First-principles data

- VGaCo2 [No. 123]: r²SCAN net magnetic moment 2.01 μB per formula unit